Simulation summary

Formula & Space group & Functional & Result \\
\hline
ScBN2 & P3m1 & MACE-MPA-0 (machine-learned potential) & cell volume 39.90 Å³; number of formula units Z 1 \\
CsLiPbSe$_{2}$ & C2/m & PET-OMAD-S+D3(BJ) (machine-learned potential) & cell volume 620.0 Å³; number of atoms in the cell 20 \\
In3GaSe2S2 & P3m1 & PBE+D3(BJ) & cell volume 211.7 Å³; number of formula units Z 1 \\
Ag$_{2}$GaAl$_{2}$ & R-3m & r2SCAN meta-GGA & cell volume (hexagonal axes) 249.4 Å³; number of formula units Z 3; volume per atom 16.63 Å³ \\